Ag3CuV6 (Amm2) / LDA / density of states within about 0.4 eV of the Fermi level: 0.850 states/eV per atom
PtRh2LaB (P4/mmm) / HISS / density of states within about 0.4 eV of the Fermi level: 0.102 states/eV per atom
1T-LiTiS2 (P-3m1) / BLYP / density of states within about 0.4 eV of the Fermi level: 0.521 states/eV per atom
SnScY (P4/nmm), neutral Sc-on-Sn antisite defect, simulation box of 24 atoms / r2SCAN / density of states within about 0.4 eV of the Fermi level: 0.950 states/eV per atom